DFT results

Formula & Space group & Functional & Remark & Total spin moment [μB per formula unit] \\
\hline
Al₂CaGe₂ & P3̄m1 & r²SCAN & - & 0.00 \\
LiSrBi & P4/nmm & HSE & - & 0.00 \\
SnGaNi & F4̄3m & r2SCAN+rVV10 & - & 0.00 \\
InPrSe₂ & Amm2 & GGA-PBEsol & another spin order may be lower & 2.09 \\
HfRb₂O₃ & Pnma & r²SCAN & - & 0.00 \\
Cd₃TeSe₂I₄ & Pm & HSE & - & 0.00 \\
CoTa₆B₂ & P6̄2m & r²SCAN & - & 0.00 \\
Mo₃Ni₂O₈ & P6₃mc & HSE & - & 0.00 \\
IrTiF₅ & C2/m & r2SCAN+U & the magnetic order is undecided & 0.50 \\
Co3N & P6322 & optB88-vdW & other calculations of this phase find no net moment & 2.26 \\
VF4 & Cmme & r2SCAN+U+rVV10 & - & 0.00 \\
La2MgO2Se2 & Ibam & r²SCAN & - & 0.00 \\
Co₂Mn₂N & P4/mmm & r²SCAN & - & 9.53 \\
Co₂Ni₁₃ & C2/m & GGA-PBEsol & another spin order may be lower & 11.62 \\
Bi₃Sr₂ & Pnna & GGA-PBE & - & 0.00 \\
O1-TiLiS₂ & - & GGA-PBE & - & 0.00 \\
Tl₂CuSe & P4/nmm & r²SCAN & - & 0.00 \\
AlCo₂Sb & P4/mmm & r²SCAN & the magnetic order is undecided & 0.00 \\
Eu2MgF6 & P-3 & r²SCAN & the magnetic order is undecided & 14.00 \\
Y2AgZn16 & R3m & r²SCAN & - & 0.00 \\
LiNbAl2 & I4/mmm & r²SCAN & - & 1.54 \\
Ru₂Ba₃LaO₉ & P6₃/mmc & HSE & other calculations of this phase find no net moment & 5.00 \\
CuNi₃ & R3̄m & optB88-vdW & - & 1.48 \\
Co₂FeB₃ & Pnma & r²SCAN & the magnetic order is undecided & 1.22 \\
Pu7SeBr12 & R-3 & r2SCAN+U & - & 42.0 \\
Co₂YSiC & Cmcm & r²SCAN & - & 0.00 \\
FeZnCr4O8 & Cm & r²SCAN & - & 0.00 \\
Cu₂KRbSe₂ & P3̄m1 & HSE & - & 0.00 \\
NiHgIn4 & Cmmm & r²SCAN & - & 0.00 \\
AgCoSc₂ & P4/mmm & r²SCAN & doubtful; other calculations of this phase find no net moment & 0.67 \\
Cs2HfO3 & Cmcm & r2SCANh & - & 0.00 \\
ErTeF & P4/nmm & SOGGA & another spin order may be lower & 2.67 \\